First-principles data

Q: What does r²SCAN with spin–orbit coupling give for electrons in MgCd2Te3 (Cc, monoclinic)?
A: The Seebeck coefficient at 600 K and a carrier concentration of 1e+18 cm⁻³ is -334 μV K⁻¹, the Seebeck coefficient at 600 K and a carrier concentration of 1e+19 cm⁻³ is -155 μV K⁻¹ and the Seebeck coefficient at 600 K and a carrier concentration of 1e+20 cm⁻³ is -49 μV K⁻¹.